crystal, symmetry, method, computed smallest direct gap [eV]
BaCeAuSe3, Cmcm, HSE06 hybrid DFT, 2.30